Computed values

the strontium palladium silicide SrPdSi (P6_3/mmc, no. 194) was studied in PET-MAD-S 1.6 (machine-learned potential), where its min. optical phonon freq. at Γ (imag. as negative) equals 65.03 1/cm.